With PBEsol+DMFT, we obtain for Sc2ZrTiAg8 (I4/mmm) a γ of 41.35 mJ/(mol K²). With PBEsol+DMFT, we obtain for NbCo2Zn (Fm-3m) a γ of 17.204 mJ/(mol K²).